Simulation summary

intermetallic ScZrOs$_{2}$ in #225 by DFT-PBEsol => resistivity at 300 K of a square wire 8 nm wide, with spin-orbit coupling 20.6 μΩ cm